First-principles data

Ag8GeTe6 (P1) was studied in hybrid DFT (HSE06), where its theoretical energy gap equals 0.40 eV. In experiments on Ag8GeTe6 (F-43m), the optical gap is 0.43 eV (293 K, absorption edge).